{"formula": "NiPtP", "sg": "P21/m", "xc": "DFT-r2SCAN", "real part ε1 of the complex permittivity for 633 nm light": -1.5, "imaginary relative permittivity (2nk) at 633 nm": 18}